Calculated properties

Calculations on SbScTe3 [R-3, No. 148] with r²SCAN+D4 yield a volume of 33 Å³/atom.
With v2-sregTM, we obtain for As3Fe2Ti2Zr2 [Amm2, No. 38] a density of states within about 0.4 eV of the Fermi level of 0.873 states/eV per atom.
With r²SCAN+U, we obtain for F6FeMn [C2/c, No. 15] a largest altermagnetic splitting of 0.33 eV.
With r2SCAN, we obtain for cubic BaSnO3 [Pm-3m] a shear modulus of 103 GPa and a Young's modulus of 253 GPa. Experimentally, it has a shear modulus of 99.9 GPa (cubic, ceramic, 298 K, about 95% dense) and a Young's modulus of 244 GPa (ceramic, 298 K, 95% dense).
Calculations on FeHf6Rh5 [Cmmm, No. 65] with r2SCAN yield a mean Bader charge (Hf) of 1.55 e, a mean Bader charge (Fe) of -0.99 e and a mean Bader charge (Rh) of -1.67 e.
Calculations on Bi2CsK3O5 [Cm, No. 8] with r2SCAN yield an electron density of states mass of 3.5 m_e, an effective density of conduction states at 300 K of 1.6e+20 per cm³, a distance to the next conduction band of 0.25 eV, a hole mass of 3.7 m_e, a hole density of states mass of 3.9 m_e and an effective density of valence states at 300 K of 1.9e+20 per cm³.
Calculations on AuCa2Pd [Fm-3m, No. 225] ((110) in-plane biaxial strain of +0.5%) with r2SCAN yield a density of 7.029 g/cm³, a mean distance to the nearest neighbour of 3.077 Å, a shortest distance from Ca to its first shell of neighbours of 3.076 Å, a longest distance from Ca to its first shell of neighbours of 3.098 Å and a strain normal to the (110) plane of -0.454 %.
With r²SCAN+rVV10, we obtain for As6Si2Sr5 [Pbam, No. 55] a distance to the next valence band of 0.00 eV.
With r²SCAN+U, we obtain for BaCu4O17P4Ti [P42_12, No. 90] a shear modulus of 41 GPa and a Young's modulus of 104 GPa.
Calculations on Br10Cs4Sn3 [I4/mmm, No. 139] with r²SCAN+rVV10 yield a mean Bader basin volume (Cs) of 42.4 Å³, a mean Bader basin volume (Sn) of 21.8 Å³ and a mean Bader basin volume (Br) of 42.2 Å³.
Calculations on AgPb2Br5 [C2/c] with r²SCAN with spin–orbit coupling yield a undoped Seebeck coefficient (best conducting, 900 K) of 577 μV/K, a undoped Seebeck coefficient (second, 900 K) of 749 μV/K and a undoped Seebeck coefficient (third, 900 K) of -1034 μV/K.
Calculations on a hexagonal CdSe (10-10)/tetragonal Ag2BaGeS4 (001) heterostructure with r²SCAN+rVV10 with HSE06 band edges yield a valence offset (film less substrate) of -0.33 eV and a conduction offset (film less substrate) of -0.50 eV.
Calculations on As4Se8Si [F-43m, No. 216] with r²SCAN+rVV10 with HSE06 band edges yield a p type limit above valence band of -0.14 eV and a n type limit below conduction band of 0.39 eV.
Calculations on Ti4WC4N [R-3m] with Eliashberg theory (on r²SCAN's linear response, with PBEsol's spin-orbit correction) yield a Sommerfeld coefficient γ in r2SCAN, with any correction for spin-orbit coupling of 14.58 mJ/(mol K²), a superconducting temperature by anisotropic Eliashberg theory in r2SCAN, with any correction for spin-orbit coupling of 11.2 K, an electron-phonon coupling λ of 0.84, a superconducting temperature by isotropic Eliashberg theory of 10.5 K, a spread of the superconducting gap over the Fermi surface in r2SCAN, with any correction for spin-orbit coupling of 69 % and a London penetration depth without defects in r2SCAN, with any correction for spin-orbit coupling of 56 nm.
With r²SCAN with HSE06 band edges, we obtain for As_S in FePS [P2_1/c, No. 14] (remark: further charges may be stable) a transition level above valence band (+1/-1) of 0.63 eV and a transition level below conduction band (+1/-1) of 0.56 eV.
Calculations on Al3Co [P4_2/mnm, No. 136] with r2SCAN yield a colour CIELAB (L*) of 74, a colour CIELAB (a*) of -2, a colour CIELAB (b*) of 0.00 and a colour CIELAB (C*) of 2.
Calculations on the junction between InxGa1−xAs (x = 0.1875) and GaAs1−xPx (x = 0.875) (substrate: GaAs(001)) with HSE06 with spin–orbit coupling yield an electron barrier from the first layer into the second of 0.271 eV, a hole barrier from the first layer into the second of 0.309 eV, a calculated first layer's gap of 1.03 eV and a calculated second layer's gap of 1.61 eV.
Calculations on the ScTe (20-21) surface [P6_3/mmc, No. 194] with r2SCAN yield a surface energy of 0.6 J/m2.
Calculations on Li3CoGa3O8 [R-3m] with r²SCAN+U yield an electron density of states mass of 7.4 m_e, an effective density of conduction states at 300 K of 5.1e+20 per cm³, a distance to the next conduction band of its spin of 0.01 eV, a hole mass of 2.2 m_e, a hole density of states mass of 3.0 m_e and an effective density of valence states at 300 K of 1.3e+20 per cm³.
Calculations on TaAuGa2 [P4/mmm] with r2SCAN yield an elastic constant C13 of 120.5 GPa, an elastic constant C33 of 218.3 GPa, an elastic constant C44 of 42.97 GPa, a Poisson's ratio (Hill average) of 0.367, a longitudinal speed of sound in a polycrystal of 4.081 km/s and a transverse speed of sound in a polycrystal of 1.869 km/s.
With r2SCAN, we obtain for Al4CrPt2 [R-3m, No. 166] a shear modulus of 89.6 GPa, a Young's modulus of 226 GPa, a Poisson ratio of 0.26, a density of 8.52 g/cm³, a hydrostatic bulk modulus of 157 GPa and a universal anisotropy index of 0.22.
Calculations on Ga2S2Te [I4_1md, No. 109] with r²SCAN+rVV10 yield a rms displacement at 298 K (Ga, c) of 0.107 Å, a rms displacement at 298 K (Ga, perpendicular to c) of 0.108 Å, a rms displacement at 298 K (Te, c) of 0.113 Å, a rms displacement at 298 K (Te, perpendicular to c) of 0.140 Å, a rms displacement at 298 K (S, c) of 0.103 Å and a rms displacement at 298 K (S, perpendicular to c) of 0.105 Å.
Calculations on C10H14Cd2Cl4CuN4O8 [P-1] with r²SCAN+rVV10 yield a mean Bader basin volume (Cu) of 9.5 Å³, a mean Bader basin volume (Cd) of 15.6 Å³, a mean Bader basin volume (C) of 8.4 Å³, a mean Bader basin volume (O) of 17.3 Å³, a mean Bader basin volume (N) of 13.3 Å³ and a mean Bader basin volume (H) of 3.5 Å³.
Calculations on In2RhSm [Cmcm, No. 63] with r2SCAN yield a resistivity times mean free path along worst axis of 19.3 ×10⁻¹⁶ Ω m².
Calculations on HfS2Se2Zr [P1, No. 1] with GW (G0W0@HSE06) yield a calculated band gap of 1.6 eV.
Calculations on Ga on N's site in Mg2GaPN4 [Pmn21] (site 4b at 0.22 0.81 0.09) with DD-RSH-CAM (remark: further charges may be stable) yield a transition level above valence band (+4/+3) of 1.04 eV, a transition level below conduction band (+4/+3) of 3.87 eV, a transition level above valence band (+3/+2) of 1.56 eV, a transition level below conduction band (+3/+2) of 3.35 eV, a transition level above valence band (+2/+1) of 2.04 eV and a transition level below conduction band (+2/+1) of 2.87 eV.
Calculations on CrIrRh [I4mm, No. 107] with r2SCAN yield a calculated band gap with spin-orbit coupling of 0.00 eV.
With r2SCAN, we obtain for Ag3IrY4 [R-3m, No. 166] a reflectance (450 nm) of 35 %, a reflectance (550 nm) of 40 %, a reflectance (633 nm) of 49 % and a reflectance (650 nm) of 51 %.
With PET-OMat-S (machine-learned potential), we obtain for CrMnV2 [P4/mmm, No. 123] an energy of formation of -0.2 eV/atom.
Calculations on SSeSn2Te2 [P2, No. 3] with PBEsol yield an onset of strong absorption (10 per μm) of 0.979 eV, a reflectance at 589 nm of 52.49 %, a refractive index at 589 nm of 2.942, an extinction coefficient at 589 nm of 3.038, a refractive index at 193 nm of 1.304 and an extinction coefficient at 193 nm of 1.866.
With r2SCAN, we obtain for Ac2Ta2O7Cl2 [C2/m] an energy above hull of 23 meV/atom, a cohesive energy of 6.81 eV/atom, a density of 8.04 g/cm³ and a formation energy with spin-orbit coupling of -3.305 eV/atom.
With r2SCAN, we obtain for In2Ni [Fm-3m, No. 225] a states at the Fermi level of 0.43 per eV per atom.